DFT results

Calculations on LuHfSbO6 in P312, #149 with r²SCAN+D3(BJ)-ATM yield a computed smallest direct gap of 3.901 eV. With r²SCAN, we obtain for Ca2Pt9Ga6 in P6/mmm, #191 an Im ε_inter at ħω = 0.5 eV of 22, an Im ε_inter at ħω = 0.75 eV of 20, an Im ε_inter at ħω = 1 eV of 26, an Im ε_inter at ħω = 1.25 eV of 21, an Im ε_inter at ħω = 1.5 eV of 17 and an Im ε_inter at ħω = 2 eV of 16. With r²SCAN, we obtain for Mg_Zn in CuZn2P2O8 in P-1, #2 (1 out of 4) a net spin magnetisation per cell of 2 μ_B and a maximum local spin moment of 0.704 μ_B. Calculations on Ca2GaRhO5 in Cmc21, #36 with r²SCAN + spin-orbit coupling yield a r2SCAN-calculated gap including spin-orbit effects of 1.86 eV. With r²SCAN, we obtain for K2PbSi4O10 in P-1 a 3p-projected electron count per Si site in the occupied bands of 0.9, a band center ε_3p − E_VBM of occupied Si states of -5.40 eV, a 2p-projected electron count per O site in the occupied bands of 5.2 and a band center ε_2p − E_VBM of occupied O states of -3.44 eV. Calculations on Pa2PBr2 in C2/m with r²SCAN+rVV10 yield an average volume per atom of 26.9 Å3/atom. With HSE06, we obtain for double perovskite Sr2MnUO6 a computed smallest direct gap of 2.42 eV and a computed band gap in the presence of spin-orbit coupling of 2.34 eV. Calculations on CaY5Ag4 in P4/mmm, #123 with r²SCAN yield a mean Bader atomic volume of calcium of 20.1 Å3, a mean Bader atomic volume of yttrium of 23.5 Å3 and a mean Bader atomic volume of silver of 32.3 Å3. With r²SCAN+rVV10 with HSE06 band edges, we obtain for monolayer WS2 in contact with IrO2(110) (remark: this method failed a lab check: a barrier's change between two contacts, against spectra) a ΦBn of 1.52 eV and a ΦBp of 0.548 eV. With r²SCAN, we obtain for MgNb2Co2 in P4/mbm, #127 a mean Bader atomic volume of magnesium of 5.9 Å3, a mean Bader atomic volume of niobium of 17.3 Å3 and a mean Bader atomic volume of cobalt of 17.8 Å3. Calculations on Fe7CoN2 in Fm-3m with r²SCAN yield an optical reflectivity R at 450 nm of 47 %, an optical reflectivity R at 550 nm of 46 %, an optical reflectivity R at 633 nm of 47 % and an optical reflectivity R at 650 nm of 47 %. Calculations on K2YHfS4 in P2/m, #10 with r²SCAN yield a volume-normalised absorption cross-section of a small spherical particle in water over 400–700 nm of 2.5 μm²/μm³ and a volume-normalised absorption cross-section of a small spherical particle in water over 700–1350 nm of 16 μm²/μm³.